First-principles data

Crystal  Space group  Method  Energy above hull [meV/atom]  Cohesive energy [eV/atom]  Density [g/cm³]  Formation energy with spin-orbit coupling [eV/atom]
AgTa(PO₄)₂  C2/m  DFT-r2SCAN  13  5.70  4.37  -2.336